DFT results

LaSc2O4 (space group Fd-3m, No. 227) by DFT (r2SCAN) -> energy above the hull (EAH) 140 meV per atom, atomization energy per atom 6.86 eV per atom, density of states at the Fermi level 0.42 per eV per atom, Sommerfeld parameter γ from the bare DOS at EF 7.00 mJ/(mol K²), mass density 4.86 g/cc
Y4Pd3Pt (space group Pm, No. 6) by DFT (r2SCAN) -> energy above the hull (EAH) 0.0 meV per atom, atomization energy per atom 5.34 eV per atom, density of states at the Fermi level 0.63 per eV per atom, Sommerfeld parameter γ from the bare DOS at EF 11.92 mJ/(mol K²), mass density 8.14 g/cc, formation energy with SOC -1.028 eV per atom